Computed values

formula  symmetry  case  functional  result
SrBiO3  R-3, rhombohedral  -  r²SCAN shifted to the HSE06 gap  n⊥c (λ = 589 nm) 4.69; refractive index nc at 589 nm 3.39
Rb2Ga3  I4/mmm  -  HSE06 hybrid DFT  calculated minimum vertical gap between the valence and conduction bands 0.61 eV; calculated band gap with SOC 0.50 eV
Pt5Si3  Amm2  (131) surface  DFT (PBEsol)  γ_surf 1.57 J m-2
Ca2CrNbO6  P21/c, monoclinic  -  HSE06 hybrid DFT  high-frequency dielectric constant 4.63; RI 2.15; optical anisotropy Δn 0.016; sub-gap reflectivity R 0.134; clamped-ion polarisability 15.0 Å³ per formula unit